First-principles data

r2SCAN run on CoNdC2 (1 1 0) in Cc, No. 9, terminated by half a layer of Nd over Co and, on the other side, terminated by half a layer of Nd over Nd and C finished: γ_avg = 1.81 J m⁻², directionally averaged mean tensile surface stress f = 0.8 N/m
r2SCAN run on Ca3Pd2Ag in P4/mmm, (001) surface, ending in Ca over Pd, Ca and Pd and, on the other side, ending in Ag over Ca finished: γ_avg = 0.86 J m⁻², directionally averaged mean tensile surface stress f = 0.5 N/m
r2SCAN run on Zn3PtMg2 (01-12) in R-3m, No. 166, terminated by 2 Zn over Mg and, on the other side, terminated by Mg over PtZn finished: γ_avg = 1.28 J m⁻², directionally averaged mean tensile surface stress f = 1.3 N/m
r2SCAN+rVV10 run on Bi4Y5Se (1 0 0) in I4/m, No. 87, terminated by YSe over YBi and, on the other side, terminated by YBi over Bi finished: γ_avg = 0.89 J m⁻², directionally averaged mean tensile surface stress f = 0.7 N/m